{"compound": "hafnium dioxide (HfO2)", "space_group": "Pca2_1, no. 29", "method": "SevenNet-l3i5 (machine-learned potential)", "unit cell volume [Å³]": 135.3, "number of atoms in the cell": 12}
{"compound": "C48Mg31Ru", "space_group": "Cm, no. 8", "method": "r2SCAN", "unit cell volume [Å³]": 1725, "number of atoms in the cell": 160, "volume per atom [Å³]": 10.78}